compound	symmetry	method	result
VMoF6	R-3	r2SCAN+U	V RMS displacement per axis at 0 K 0.039 Å; Mo RMS displacement per axis at 0 K 0.035 Å; F RMS displacement per axis at 0 K 0.064 Å
Ti2Si	P-62m	DFT (r2SCAN)	Ti RMS displacement per axis at 0 K 0.041 Å; Si RMS displacement per axis at 0 K 0.047 Å